Calculations on Ir1 Ni1 O6 Pt1 in No. 163 with r²SCAN+U yield a sizes of spin moments (with spin-orbit coupling, Ni) of 1.65 μB, a sizes of spin moments (with spin-orbit coupling, Ir) of 0.85 μB, a sizes of spin moments (with spin-orbit coupling, O) of 0.17 μB and a net spin moment (with spin-orbit coupling) of 0.74 μB per formula unit.